DFT results

At the HSE level, MgHg2S3 in Cc (+2.4% uniaxial deformation along [010]) shows a longest S–X distance (X = first-shell neighbor) of 2.573 Å and a mean transverse normal strain of -0.843 %.